Computed values

- trigonal As15BiGa16(10-13) [P3m1]: r²SCAN surface energy 0.72 J/m²
- cubic CoNiScSn(3 3 1) [F-43m]: r²SCAN surface energy 1.73 J/m²
- CdHg4Se2Te3 [I-4m2], (100) surface, 4.5 Å film: MACE-MPA-0 (machine-learned potential) surface energy 0.09 J/m²
- orthorhombic Ca2GeO4(0 1 1) [Pnma]: r²SCAN surface energy 1.17 J/m²
- Sc3ZrN [Pm-3m], (211) surface: r²SCAN surface energy 1.52 J/m²
- NbPtSi [Pnma], (010) surface, 5.7 Å film: LDA (remark: doubtful: it includes the strain energy of another functional's geometry) surface energy 2.81 J/m²
- rhombohedral Al6Cu3Y2Zn8(10-11) [R-3m]: PBEsol surface energy 1.23 J/m²
- monoclinic CoHfNbSi2(2 0 -1) [C2/m], outermost layer Hf, subsurface NbSi: r²SCAN surface energy 2.13 J/m²
- rhombohedral F3NO(13-41) [R3m]: r2SCAN+rVV10 surface energy 0.07 J/m²
- tetragonal ordered AlSb0.5As0.5(1 1 3) [P-4m2]: r2SCAN+rVV10 surface energy 0.91 J/m²
- tetragonal Ag2InMg2(1 0 0) [P4/mbm], 7.5 Å slab: mBEEF (remark: doubtful: it includes the strain energy of another functional's geometry) surface energy 0.85 J/m²
- YGa3N4 [Cm], (10-1) surface: r²SCAN surface energy 1.31 J/m²
- hexagonal Ge3Hf5(11-22) [P63/mcm]: PBEsol surface energy 1.98 J/m²
- orthorhombic Co2HMnO6(0 1 0) [Pmn21]: r2SCAN+rVV10 surface energy 1.41 J/m²
- hexagonal HfReSi(20-21) [P-62m]: r²SCAN surface energy 2.88 J/m²
- 2H-MoSe2 [P63/mmc], (0001) surface, ending in Se over Mo: r2SCAN+rVV10 surface energy 0.18 J/m²
- tetragonal B4Np(1 0 0) [P4/mbm], outermost layer NpB, subsurface B: r²SCAN surface energy 2.59 J/m²
- SrZrAs2 [R-3m], (10-11) surface, ending in half a plane of Sr over As: r2SCAN+rVV10 surface energy 1.11 J/m²
- tetragonal Cu2Rb2S4Ti(1 0 1) [P42/mcm], outermost layer S, subsurface S: r²SCAN surface energy 0.61 J/m²
- hexagonal AlNiZr(0001) [P-62m], NSP calculation: r²SCAN surface energy 2.17 J/m²
- tetragonal As4BeSn2Zn(1 0 0) [I-4]: r2SCAN+rVV10 surface energy 0.96 J/m²
- KNa3Al4S6 [C2/m], (131) surface: r2SCAN+rVV10 surface energy 0.57 J/m²
- Ca7Tl3O2 [Cmmm], (100) surface: r2SCAN+rVV10 surface energy 0.88 J/m²
- CoBe2 [Cmcm], (011) surface, no spin: r²SCAN surface energy 2.76 J/m²
- kullerudite (NiSe2), (0 0 1) face, 9.1 Å slab: SCAN+rVV10 (remark: doubtful: it includes the strain energy of another functional's geometry) surface energy 0.68 J/m²
- ScCoSi2 [Cmcm], (021) surface, ending in Sc over Si: r²SCAN surface energy 1.44 J/m²
- cubic BaO3Tc(2 1 0) [Pm-3m]: r²SCAN surface energy 1.54 J/m²
- rhombohedral ordered Mg0.8Cd0.2Zn3Cu3Ag(11-20) [R-3m]: r²SCAN surface energy 1.09 J/m²
- chalcopyrite As2BeGe(2 1 1): r2SCAN+rVV10 surface energy 1.16 J/m²
- hexagonal FeRu3(0001) [P63/mmc]: r²SCAN surface energy 2.48 J/m²
- CaGaSn [P63/mmc], (0001) surface, ending in half a plane of Ca over Sn: r²SCAN surface energy 0.76 J/m²
- Tl8S3Cl2 [C2/m], (31-1) surface: r2SCAN+rVV10 (remark: perhaps lowered by a distortion) surface energy 0.28 J/m²